| formula | space group | theory | peak figure of merit with holes at 600 K for the lattice scaled from 300 K |
|---|---|---|---|
| Zn3Te2Se | Cc | derived from AMSET without the carriers' screening of phonons (r2SCAN's bands fitted to HSE06's, with spin-orbit coupling), and from the phonons' Boltzmann equation (r2SCAN) | 0.143 |